Computed values

Compound; Space group; System; Functional; Remark; Result
K2LiAlH6; R-3m; free holes; HSE06 + SOC; -; "maximum PF/τ at 300 K 13 ×10¹⁰ W/(m K² s); maximum PF/τ at 600 K 37 ×10¹⁰ W/(m K² s); maximum PF/τ at 900 K 55 ×10¹⁰ W/(m K² s)"
ZrGe2O6; C2/c; conduction electrons; HSE06 + SOC; -; "maximum PF/τ at 300 K 6.5 ×10¹⁰ W/(m K² s); maximum PF/τ at 600 K 18 ×10¹⁰ W/(m K² s); maximum PF/τ at 900 K 26 ×10¹⁰ W/(m K² s)"
Sn2IF3; Cmcm; conduction electrons; HSE06 + SOC; -; (S²σ/τ)_max at T = 300 K subject to abs(S) ≥ 100 μV/K 18 ×10¹⁰ W/(m K² s)
BiGeTe3; C2/m; free holes; r2SCAN + SOC; The undoped crystal's own electrons and holes change the coefficient by 10 μV/K or more up to 10²⁰ per cm³ at 300 K, up to 10²¹ at 600 K and up to 10²¹ at 900 K, and the second set's often at heavier doping and lower temperature too. Those values, of which some even have their sign reversed, hang on the overlap, and on giving electrons and holes the same relaxation time. r2SCAN can close a real gap. HSE06 gives these bands no gap; maximum PF/τ at 300 K 16 ×10¹⁰ W/(m K² s)
C15 Laves phase BaPd2; -; free holes; HSE06 + SOC; -; "maximum PF/τ at 300 K 0.84 ×10¹⁰ W/(m K² s); maximum PF/τ at 600 K 2.8 ×10¹⁰ W/(m K² s); maximum PF/τ at 900 K 3.7 ×10¹⁰ W/(m K² s)"
Ba2GaSnP; P2_1/m; conduction electrons; HSE06 + SOC; -; "maximum PF/τ at 300 K 13 ×10¹⁰ W/(m K² s); maximum PF/τ at 600 K 28 ×10¹⁰ W/(m K² s); maximum PF/τ at 900 K 39 ×10¹⁰ W/(m K² s)"
SnW2O8; P2/c; electrons; HSE06 + SOC; -; (S²σ/τ)_max at T = 300 K subject to abs(S) ≥ 100 μV/K 3.8 ×10¹⁰ W/(m K² s)
MgBe2As2; P-3m1; conduction electrons; HSE06 + SOC; -; "maximum PF/τ at 300 K 4.7 ×10¹⁰ W/(m K² s); maximum PF/τ at 600 K 13 ×10¹⁰ W/(m K² s); maximum PF/τ at 900 K 29 ×10¹⁰ W/(m K² s)"
Zn3InAlSe6; R3; electrons; r2SCAN + SOC; -; (S²σ/τ)_max at T = 900 K subject to abs(S) ≥ 100 μV/K 8.0 ×10¹⁰ W/(m K² s)
beta-Y2Si2O7; -; conduction electrons; r2SCAN + SOC; -; "(S²σ/τ)_max at T = 300 K subject to abs(S) ≥ 100 μV/K 3.1 ×10¹⁰ W/(m K² s); (S²σ/τ)_max at T = 600 K subject to abs(S) ≥ 100 μV/K 8.6 ×10¹⁰ W/(m K² s); (S²σ/τ)_max at T = 900 K subject to abs(S) ≥ 100 μV/K 18 ×10¹⁰ W/(m K² s)"
LiAlGe; F-43m; free holes; r2SCAN + SOC; The undoped crystal's own electrons and holes change the coefficient by 10 μV/K or more up to 10¹⁸ per cm³ at 300 K, up to 10¹⁹ at 600 K and up to 10²⁰ at 900 K, and the second set's often at heavier doping and lower temperature too. Those values hang on the gap, and on giving electrons and holes the same relaxation time. r2SCAN usually makes a gap too narrow. HSE06 gives these bands a gap of 0.35 eV; "maximum PF/τ at 300 K 11 ×10¹⁰ W/(m K² s); maximum PF/τ at 600 K 35 ×10¹⁰ W/(m K² s); maximum PF/τ at 900 K 66 ×10¹⁰ W/(m K² s)"
PtGeS; Pca21; holes; r2SCAN + SOC; The undoped crystal's own electrons and holes change the coefficient by 10 μV/K or more up to 10¹⁸ per cm³ at 900 K, and the second set's often at heavier doping and lower temperature too. Those values hang on the gap, and on giving electrons and holes the same relaxation time. r2SCAN usually makes a gap too narrow. HSE06 gives these bands a gap of 1.39 eV; "maximum PF/τ at 300 K 24 ×10¹⁰ W/(m K² s); maximum PF/τ at 600 K 54 ×10¹⁰ W/(m K² s); maximum PF/τ at 900 K 76 ×10¹⁰ W/(m K² s)"